Task: estimate the DFT (PBE) result for ordered KBa1.5Sr1.5 (space group R3m).
Answer: cell volume (hexagonal axes, 24 atoms) 1505 Å³

Q: What does hybrid DFT (HSE06) give for Hf2Mo intermetallic (space group P-3m1)?
A: The volume of the unit cell (6 atoms) is 117.8 Å³ and the volume per atom is 19.64 Å³.

Q: What does PET-OMAD-S (machine-learned potential) give for ordered Cs0.5Rb1.5ZnSn (space group Pm)?
A: The unit cell volume is 313.9 Å³ and the number of atoms in the cell is 8.

Task: estimate the DFT (r2SCAN) result for LaNi4Cd (space group Cmmm).
Answer: unit cell volume 188.0 Å³ and number of atoms in the cell 12

Q: What does WC give for Ti2MoGa intermetallic (space group P4/mmm)?
A: The cell volume V is 62.09 Å³, the number of formula units Z is 1 and the volume per atom is 15.52 Å³.

Task: estimate the PET-OMat-S+D3(BJ) (machine-learned potential) result for C28H20N2O4 (space group C2/c).
Answer: cell volume (216 atoms) 2036 Å³

Q: What does DFT (r2SCAN) give for CaMg2Ag2Sn2 intermetallic (space group R-3m)?
A: The unit cell volume (hexagonal axes) is 484.9 Å³ and the number of atoms in the cell is 21.

Task: estimate the DFT (PBE) result for AgAl intermetallic (space group P-6m2).
Answer: unit cell volume (Z = 1) 33.84 Å³ and volume per atom 16.92 Å³

Task: estimate the PET-OMAD-S+D3(BJ) (machine-learned potential) result for Sn2S3Se (space group P21/m).
Answer: unit-cell volume 260.3 Å³ and number of formula units Z 2

Q: What does DFT (PBEsol) give for ordered In0.75Al0.25Sb (space group P-43m)?
A: The unit-cell volume (8 atoms) is 265.6 Å³.

Task: estimate the DFT (LDA) result for BAlP2 (space group P-4m2).
Answer: volume of the conventional unit cell (4 atoms) 61.65 Å³

Q: What does DFT (r2SCAN) give for LiCdP (lithium cadmium phosphide) (space group Pnma)?
A: The cell volume is 225.6 Å³ and the number of atoms in the cell is 12.

Task: estimate the DFT (PBE) result for WMoO6 (tungsten molybdenum oxide) (space group P4mm).
Answer: unit-cell volume 115.5 Å³ and number of formula units Z 1

Q: What does MACE-MPA-0 (machine-learned potential) give for SrCuAlSi2 (space group I-4m2)?
A: The conventional cell volume (10 atoms) is 185.2 Å³.

Task: estimate the DFT (r2SCAN) result for Si4As2O11 (space group P1).
Answer: conventional cell volume 268.1 Å³ and number of atoms in the cell 17

Task: estimate the DFT (r2SCAN) result for Ti2FeNi intermetallic (space group P4/mmm).
Answer: unit cell volume 53.32 Å³ and number of atoms in the cell 4